compound; space group; case; method; remark; result; expt.
Mg2AsN3; Cmc21; -; r2SCAN; -; "shear modulus μ 77.3 GPa; Young modulus 196 GPa; Poisson's ratio 0.27; density 3.83 g/cc; bulk modulus under hydrostatic loading 140 GPa; universal anisotropy index A^U 0.20"; -
magnesium vanadium oxide MgV2O5; Cmcm, No. 63; start: r²SCAN; spin-polarised G0W0 from r²SCAN (with r²SCAN+U's spin-orbit coupling added); -; "G0W0 quasiparticle band gap including spin-orbit coupling (r2SCAN starting point) 3.51 eV; conduction band edge spin splitting (r2SCAN+G0W0 with SOC) 0.00 eV; energy of the lowest unoccupied d level above the conduction band minimum (G0W0 on r2SCAN, with SOC) 0.00 eV"; -
Ba3RhPt6B2; R-3m; -; r2SCAN; -; total DOS at the Fermi energy calculated with SOC 0.42 per eV per atom; -
intermetallic Ba2AgGa4Al3; P-4m2, No. 115; -; r2SCAN; -; "shear modulus μ 31.4 GPa; Young modulus 79.2 GPa; Poisson's ratio 0.26; density 5.39 g/cc; bulk modulus under hydrostatic loading 55.0 GPa; universal anisotropy index A^U 0.20"; -
ZrPd2Zn2; C2/m; -; r2SCAN; -; B0 143 GPa; -
Li16Nb2ON8; R-3; at 300 K; r2SCAN; -; "a-axis lattice thermal conductivity 5.3 W m-1 K-1; lattice thermal conductivity κl in the b direction 5.3 W m-1 K-1; c-axis lattice thermal conductivity 5.1 W m-1 K-1"; -
Dy3Ga5O12; Ia-3d; -; HSE06; -; "density 7.39 g/cc; E_hull (compound itself excluded from the hull) -51 meV/atom"; density 7.25 g/cm³ (garnet)
intermetallic Ba2ZnBi3; Pmm2, No. 25; -; r²SCAN+rVV10; -; "spectral reflectance R(λ) at 450 nm 47 %; spectral reflectance R(λ) at 550 nm 47 %; spectral reflectance R(λ) at 633 nm 45 %; spectral reflectance R(λ) at 650 nm 45 %"; -
C8H22I6N2Pb; P21/c, No. 14; -; r²SCAN shifted to the HSE06 gap with spin–orbit coupling; -; "computed absorption edge offset above Eg 0.00 eV; optical absorption edge at 10 μm⁻¹ (direct transitions only) 2.87 eV; direct absorption coefficient at 589 nm 1.4 per μm; limiting efficiency of a 0.5-micrometre-thick solar cell based on the direct absorption spectrum 19.6 %"; -
intermetallic BaRhPb(1 0 1); Pnma, No. 62; -; r²SCAN+rVV10; -; γ_surf 0.67 J/m²; -
intermetallic EuCdSn; P63mc, No. 186; -; r2SCAN; metallic, and in good metals electrons carry most of the heat; "B/G 1.38; speed of sound (longitudinal) 3.44 km s⁻¹; shear sound velocity 2.09 km s⁻¹; average sound velocity 2.31 km s⁻¹; Debye temperature 227 K; κ_min 0.46 W m-1 K-1"; -
CsCaVO4; P21/m; -; r²SCAN shifted to the HSE06 gap; -; "static refractive index n(0) 1.78; high-frequency dielectric constant ε∞ 3.17; refractive index at a wavelength of 589 nm 1.81; static electronic birefringence 0.076; birefringence at a wavelength of 589 nm 0.083; Abbe number Vd 35"; -
W substituting for Ti at the TiC(111)/4H-SiC(0001) interface; -; impurity sheet density 0.76×10¹⁴ cm⁻²; r2SCAN; "an idealized interface; this method failed its lab check on Si and Ge"; "interfacial segregation energy relative to bulk TiC -0.11 eV; electron Schottky barrier height shift, doped minus undoped 0.00 eV"; -
Ca2TiPt4Ga3; P-4m2; -; r2SCAN; -; density of electronic states at εF 0.46 per eV per atom; -
Cu2GaBS4; I-4; S on Ga's site; r²SCAN with HSE06 band edges; further charges may be stable; "acceptor level (-1/0) above Ev 1.14 eV; acceptor level (-1/0) below Ec 1.94 eV; double acceptor level (-2/-1) above Ev 1.73 eV; double acceptor level (-2/-1) below Ec 1.35 eV; triple acceptor level (-3/-2) above Ev 2.26 eV; triple acceptor level (-3/-2) below Ec 0.82 eV"; -
Al2BP2As; I-4m2, No. 119; -; PET-OMat-S (machine-learned potential); -; B0 93 GPa; -
HgZn4S4Se; R3m, No. 160; -; r2SCAN; -; directionally averaged hole effective mass (harmonic mean) 0.375 m0; -
strontium zirconium oxide Sr2Zr3O8; C2/m, No. 12; Li dopant on a Sr site (LiSr); HSE06; further charges may be stable; "transition level (-1/+1) above Ev 0.94 eV; transition level (-1/+1) below Ec 4.57 eV"; -
intermetallic Sr2MgZn3Al4; P-4m2, No. 115; -; r2SCAN; -; "Im ε_inter at ħω = 0.5 eV 40; Im ε_inter at ħω = 0.75 eV 23; Im ε_inter at ħω = 1 eV 17; Im ε_inter at ħω = 1.25 eV 13; Im ε_inter at ħω = 1.5 eV 15; Im ε_inter at ħω = 2 eV 22"; -
intermetallic Y2Cu2Ga(1 1 0); Cmmm, No. 65; 3.9 Å thick film; optPBE-vdW; doubtful: it includes the strain energy of another functional's geometry; γ_surf 1.35 J/m²; -
TaSe3 (tantalum triselenide); P21/m, No. 11; hole carriers; HSE06 with spin–orbit coupling; -; "thermopower at 600 K for a doping level of 1e+18 cm⁻³ 17 μV/K; thermopower at 600 K for a doping level of 1e+19 cm⁻³ 22 μV/K; thermopower at 600 K for a doping level of 1e+20 cm⁻³ 60 μV/K; thermopower at 600 K for a doping level of 1e+21 cm⁻³ 63 μV/K"; -
CaV3O7; Pnma; -; r²SCAN+U; -; "c-axis electron effective mass 6.2 m0; electron m* (∥ b) 17 m0"; -
intermetallic NiPtZnAl; P4mm, No. 99; -; r2SCAN; -; "electric field gradient Vzz at Ni -0.18 ×10²¹ V/m²; Ni quadrupolar asymmetry parameter ηQ 0.00; unsigned quadrupole coupling constant (QCC) of Ni 0.692 MHz; position of the highest-frequency peak in the nickel NQR spectrum 0.346 MHz; electric field gradient Vzz at Zn -1.28 ×10²¹ V/m²; Zn quadrupolar asymmetry parameter ηQ 0.00"; -
Li2S(111)/c-BN(110) stack; -; -; r²SCAN+rVV10; -; "interface separation energy 0.71 J/m²; shortest interatomic distance across the interface 2.07 Å; dipole potential step across the interface -0.84 eV"; -
Pd8GeSb2; Immm, No. 71; -; r2SCAN; -; "unscreened plasma energy of the conduction electrons 3.71 eV; minimum Drude plasma frequency over polarization directions 3.37 eV; quasi-static Q_LSPR (−ε1/ε2) at 633 nm 0.36; total solar absorptance of an opaque surface 38 %; fraction of daylight transmitted by a 10-nm-thick film 26 %; width of the hyperbolic frequency range 0.00 eV"; -
intermetallic CaLaPdAu; -; (110) slab, approximately 10 Å thick, with Ni on the outermost Au sites; SOGGA; -; workfunction 2.65 eV; -
BaYAgTe2Se; Cmcm; -; r²SCAN+rVV10; -; "average Bader volume of Ag 21.4 Å³; average Bader volume of Ba 27.6 Å³; average Bader volume of Y 16.1 Å³; average Bader volume of Te 41.7 Å³; average Bader volume of Se 31.4 Å³"; -
silver palladium gold oxide AgPdAuO4; Imma, No. 74; -; HSE06; -; "computed Eg (direct) 1.29 eV; computed Eg (with SOC) 1.15 eV; computed minimum direct band gap with spin-orbit coupling 1.33 eV"; -
RbErO2(0001)/hexagonal MoTe2(0001) stack; -; -; r²SCAN+rVV10; -; "interface separation energy 0.297 J/m²; shortest interatomic distance across the interface 3.98 Å; dipole potential step across the interface -2.59 eV"; -
Bi6Se5; C2/m; -; AM05; -; electronic density of states near the Fermi level (within about 0.4 eV) 0.437 states/eV per atom; -
barium gold germanide Ba2Au4Ge5; Fmmm, No. 69; -; r2SCAN; -; total DOS at the Fermi energy calculated with SOC 0.50 per eV per atom; -
orthorhombic calcium metaplumbate; -; -; HSE06; -; computed VBM–CBM gap 1.76 eV; -